Simulation summary

CoSb3(PO4)6 (P1) was studied in r2SCAN+U, where its energy above hull equals 0.0 meV/atom, its density equals 3.74 g/cm³ and its formation energy with spin-orbit coupling equals -2.096 eV/atom.
SrGdAgSe2S (Cmcm) was studied in r2SCAN+rVV10, where its energy above hull equals 7 meV/atom, its cohesive energy equals 4.77 eV/atom and its density equals 6.14 g/cm³.
K4Ru2H7P4O18 (P2_1/c) was studied in DFT (r2SCAN), where its energy above hull equals 10 meV/atom, its cohesive energy equals 4.64 eV/atom and its density equals 2.98 g/cm³.
Within DFT (r2SCAN), PrTm3S6 (P2_1/m) (remark: 4f levels left out) is found to have an energy above hull of 0.0 meV/atom and a density of 6.06 g/cm³.
When MnSiO3 (I41/a) is measured, the density is 4.32 g/cm³ (tetragonal garnet). Within r2SCAN+U, MnSiO3 (manganese(II) metasilicate) (I4_1/a) is found to have an energy above hull of 63 meV/atom and a density of 4.31 g/cm³.
FeHP2O7 (iron(III) hydrogen diphosphate) (P2_1/c) was studied in r2SCAN+U, where its energy above hull equals 0.0 meV/atom and its density equals 3.07 g/cm³.
Within DFT (r2SCAN), Ca3Ta2O8 (C2/c) is found to have an energy above hull of 58 meV/atom, a cohesive energy of 6.73 eV/atom, a density of 5.55 g/cm³ and a formation energy with spin-orbit coupling of -3.277 eV/atom.
Within r2SCAN+U, MgZn4Co6O16 (Cm) is found to have an energy above hull of 132 meV/atom and a density of 5.56 g/cm³.
Within r2SCAN+rVV10, C10H16Br6In2P2 (Pm) is found to have an energy above hull of 64 meV/atom, a cohesive energy of 4.08 eV/atom and a density of 2.60 g/cm³.
CsLa2CuSe4 (Cmcm) was studied in r2SCAN+rVV10, where its energy above hull equals 0.0 meV/atom, its cohesive energy equals 4.86 eV/atom and its density equals 5.48 g/cm³.
AgBSe2 (P2_1) was studied in r2SCAN+rVV10, where its energy above hull equals 104 meV/atom, its cohesive energy equals 3.79 eV/atom and its density equals 5.37 g/cm³.
Within r2SCAN+U, Ca3Cu3(PO4)4 (P2_1/c) is found to have an energy above hull of 0.0 meV/atom and a density of 3.60 g/cm³.